Calculations on Ir5Ta2Si in P-4m2 with DFT (r2SCAN) yield a unit-cell volume of 875.3 Å³, a number of atoms in the cell of 56 and a volume per atom of 15.63 Å³. Calculations on CuSiAsTe in R3m with HSE06+D3 yield a unit cell volume (hexagonal axes, 12 atoms) of 268.4 Å³ and a volume per atom of 22.37 Å³. Calculations on Ga2Ta5Si in I4/mcm with DFT (r2SCAN) yield a cell volume (32 atoms) of 520.0 Å³. With DFT (r2SCAN), we obtain for Sr2NaAsI2 in Pmmn a conventional cell volume (12 atoms) of 425.3 Å³. Calculations on SbTe3Se2 in Pm with DFT (r2SCAN) yield a unit-cell volume (Z = 1) of 184.4 Å³ and a volume per atom of 30.73 Å³. With PET-OMAD-S (machine-learned potential), we obtain for Sn3TiS4Se4 in C2/m a unit cell volume (Z = 2) of 568.4 Å³ and a volume per atom of 23.68 Å³. Calculations on B7PSb6 in I-4m2 with DFT (r2SCAN) yield a conventional cell volume of 478.3 Å³, a number of formula units Z of 2 and a volume per atom of 17.08 Å³. With DFT (r2SCAN), we obtain for Bi2Mg2Sr in P-3m1 a unit cell volume (5 atoms) of 160.5 Å³. Calculations on SrMgSe2 in R-3m with r2SCAN+rVV10 yield a volume of the unit cell (hexagonal axes, Z = 3) of 300.7 Å³. With DFT (r2SCAN), we obtain for CoMoB in Pnma a unit-cell volume of 120.7 Å³ and a number of atoms in the cell of 12. With DFT (r2SCAN), we obtain for SrHfP2 in R-3m a unit cell volume (hexagonal axes) of 272.3 Å³ and a number of formula units Z of 3. With hybrid DFT (HSE06), we obtain for AlRh3 in Pm-3m a volume of the conventional unit cell (Z = 1) of 54.03 Å³. Calculations on PdZr in Cmcm with DFT (r2SCAN) yield a unit-cell volume (Z = 4) of 152.3 Å³. With DFT (PBEsol), we obtain for HgAg2SiSe3Te in Cm a volume of the unit cell of 421.9 Å³, a number of atoms in the cell of 16 and a volume per atom of 26.37 Å³. With DFT (PBEsol), we obtain for Sn3N4 in P31c a conventional cell volume of 472.9 Å³, a number of formula units Z of 4 and a volume per atom of 16.89 Å³. Calculations on double perovskite WCdBa2O6 in Fm-3m with SevenNet-l3i5 (machine-learned potential) yield a unit-cell volume of 613.8 Å³ and a number of atoms in the cell of 40. With SevenNet-l3i5 (machine-learned potential), we obtain for Ru3Si4 in C2/m a volume of the conventional unit cell (14 atoms) of 203.2 Å³. With DFT (PBEsol), we obtain for BiSeBr in Pnma a volume of the conventional unit cell (12 atoms) of 354.2 Å³. Calculations on BeO in I4/m with DFT (LDA) yield a unit cell volume (Z = 8) of 124.8 Å³ and a volume per atom of 7.798 Å³. Calculations on SnZrO4 in C2/c with SevenNet-0 (machine-learned potential) yield a cell volume V (Z = 4) of 287.2 Å³ and a volume per atom of 11.96 Å³. Calculations on CuGe13Si17P in Pm with DFT (r2SCAN) yield a unit cell volume (32 atoms) of 667.5 Å³. Calculations on Ga2InZnAs3Te in Pc with r2SCAN+rVV10 yield a volume of the unit cell of 805.1 Å³ and a number of atoms in the cell of 32. With r2SCAN+rVV10, we obtain for PtRbP in P6_3/mmc a unit cell volume (Z = 2) of 150.2 Å³. With PET-MAD-S 1.6+D3(BJ) (machine-learned potential), we obtain for post-perovskite MgGeO3 in Cmcm a volume of the conventional unit cell of 180.3 Å³ and a number of formula units Z of 4.